Computed values

| Formula | Symmetry | Functional | Remark | Result |
|---|---|---|---|---|
| NaTlCrCl4 | Pmmm, orthorhombic | r²SCAN | - | volume of the conventional unit cell (Z = 1) 222.7 Å³ |
| TiP-type hafnium phosphide | P63/mmc, hexagonal | r²SCAN | - | volume of the conventional unit cell (8 atoms) 143.7 Å³ |
| Tl2Cu2HfS4 | C2/m | r²SCAN | - | volume of the conventional unit cell (18 atoms) 379.8 Å³ |
| SnSSe | Pmc21 | r2SCAN+D3(BJ) | - | volume of the conventional unit cell (12 atoms) 296.2 Å³; volume per atom 24.68 Å³ |
| Sc2CuAl | Amm2, orthorhombic | PBEsol | - | volume of the conventional unit cell 147.7 Å³; number of formula units Z 2 |
| Fe4Al3 | I4/mmm | r²SCAN | - | volume of the conventional unit cell (Z = 2) 178.1 Å³; volume per atom 12.72 Å³ |
| Ni4Ag5Sn3 | P3m1 | SevenNet-0 (machine-learned potential) | - | volume of the conventional unit cell 198.8 Å³; number of formula units Z 1 |
| SrAs | P-6m2, hexagonal | PET-OMat-S (machine-learned potential) | - | volume of the conventional unit cell (Z = 2) 126.9 Å³ |
| Be3V2O8 (beryllium orthovanadate) | R3, rhombohedral | r²SCAN | - | volume of the conventional unit cell (hexagonal axes) 1246 Å³; number of atoms in the cell 117 |
| HfNbC2 | Pmmn, orthorhombic | PET-OMat-S (machine-learned potential) | - | volume of the conventional unit cell (Z = 2) 95.46 Å³ |
| Zr2Ru4SnGe | R-3m | r²SCAN | - | volume of the conventional unit cell (hexagonal axes) 382.8 Å³; number of atoms in the cell 24 |
| CuBiF4 | Cmmm, orthorhombic | SevenNet-l3i5 (machine-learned potential) | doubtful: it relaxed to a cell whose proportions differ from the given one's by over 8% | volume of the conventional unit cell 191.5 Å³; number of formula units Z 2; volume per atom 15.96 Å³ |